Simulation summary

zinc telluride by DFT (LDA) => unit-cell volume 215.6 Å³, number of formula units Z 4
NaDyCl₄ (space group P2/c, #13) by r²SCAN+rVV10 => volume of the conventional unit cell (12 atoms) 318.6 Å³
PbGe15 (space group P3m1) by GFN1-xTB (tight binding) => cell volume V (16 atoms) 403.7 Å³
Sr3GaO2 (space group P21/m) by DFT-r2SCAN => unit cell volume 525.6 Å³, number of formula units Z 4
LaRh₂Si₂N (space group I4/mmm, #139) by DFT-PBEsol => unit-cell volume 187.3 Å³, number of atoms in the cell 12, volume per atom 15.61 Å³
bismuth trifluoride (space group Pnma, #62) by DFT-r2SCAN => conventional cell volume (Z = 4) 222.4 Å³
Tl₂ZrF₆ (space group P3̄m1, #164) by DFT-r2SCAN => cell volume (9 atoms) 155.9 Å³
Ga₂SeSTe (space group Cc, #9) by WC => unit cell volume 536.9 Å³, number of atoms in the cell 20
Ca₂SeH₂ (space group I4/mmm, #139) by PET-OMAD-S (machine-learned potential) => unit cell volume (Z = 2) 161.4 Å³
tetragonal lead tungstate by DFT-r2SCAN => volume of the conventional unit cell 361.9 Å³, number of atoms in the cell 24, volume per atom 15.08 Å³
Sn₂GeSe₆ (space group P3̄1m, #162) by PET-OMAD-S+D3(BJ) (machine-learned potential) => unit-cell volume 202.1 Å³, number of atoms in the cell 9, volume per atom 22.46 Å³
NaMgIrH₆ (space group F4̄3m, #216) by SCAN => unit cell volume (Z = 4) 312.1 Å³
HfOsSi (space group P6̄2m, #189) by DFT (LDA) => cell volume (Z = 3) 141.7 Å³, volume per atom 15.74 Å³
InAlAs2 (space group P3m1) by DFT (LDA) => cell volume V 98.78 Å³, number of formula units Z 1, volume per atom 24.70 Å³
Hf5In2 (space group C2/m) by MACE-MPA-0 (machine-learned potential) => unit cell volume 310.2 Å³, number of atoms in the cell 14
Ca₂Mg₆ZnN₆ (space group P6₃/mmc, #194) by DFT-r2SCAN => conventional cell volume (Z = 2) 398.1 Å³, volume per atom 13.27 Å³
BaY4In5 (space group P4/mmm) by DFT-r2SCAN => volume of the conventional unit cell 285.5 Å³, number of formula units Z 1
InGaAl₂S₆ (space group Cm, #8) by DFT (LDA) => unit cell volume (20 atoms) 458.9 Å³
Zn₈Ta₇O₂₄(AsO₄) (space group Cm, #8) by r²SCANh => unit-cell volume (Z = 2) 1162 Å³
HfNb₃Si₄ (space group Pm, #6) by PET-OMat-S (machine-learned potential) => conventional cell volume 127.4 Å³, number of formula units Z 1, volume per atom 15.93 Å³
Zr4ZnGa (space group I422) by DFT-r2SCAN => unit cell volume (Z = 2) 241.7 Å³
Ti2Hg2N (space group P-3m1) by DFT-r2SCAN => unit cell volume (15 atoms) 236.2 Å³
TiFe₂Si (space group Fm3̄m, #225) by DFT (LDA) => unit-cell volume (Z = 4) 174.3 Å³
ThRh₃ (space group Pm3̄m, #221) by AM05 => volume of the conventional unit cell (4 atoms) 67.04 Å³
Ti₇Ge₃O₂₀ (space group Cmmm, #65) by DFT-r2SCAN => unit cell volume (60 atoms) 606.0 Å³
GaTiAsO₆ (space group P4₂nm, #102) by r²SCAN+rVV10 => volume of the conventional unit cell (18 atoms) 175.3 Å³
monoclinic GaAlO₃ (space group C2/m, #12) by DFT-r2SCAN => unit cell volume 200.2 Å³, number of formula units Z 4, volume per atom 10.01 Å³
HfNbMn₂ (space group P4/mmm, #123) by r²SCAN+rVV10 => cell volume V (4 atoms) 58.99 Å³
Na₆ZnSn₂ (space group C2/m, #12) by SevenNet-l3i5 (machine-learned potential) => conventional cell volume 523.0 Å³, number of formula units Z 2
Sr₂Ca₂Mn₃O₉ (space group Imm2, #44) by DFT-r2SCAN => unit cell volume 393.3 Å³, number of atoms in the cell 32
Ca₂PtCuAs₂ (space group P6̄m2, #187) by DFT-HSE06 => volume of the unit cell (6 atoms) 126.2 Å³
Al₄GeO₈ (space group C2/m, #12) by DFT-PBEsol => cell volume 259.0 Å³, number of formula units Z 2